r2SCAN with HSE06 band edges run on hexagonal dilithium peroxide, chlorine replacing oxygen finished: E(+/0) - E_VBM = 0.87 eV, E_CBM - E(+/0) = 3.57 eV, E(0/−) - E_VBM = 2.25 eV, E_CBM - E(0/−) = 2.19 eV
r2SCAN+rVV10 with HSE06 band edges run on cubic perovskite cesium tribromogermanate, missing bromine atom (remark: By its imaginary polar vibration the perfect crystal would distort at 0 K, and these numbers are for the undistorted form) finished: E(+/−) - E_VBM = 0.55 eV, E_CBM - E(+/−) = 0.33 eV